According to r2SCAN+rVV10, C8H18N2NiP2S2 in P21/c has a distance to the convex hull of 127 meV/atom, a cohesion energy of 4.14 eV/atom and a theoretical density of 1.58 g/cm³.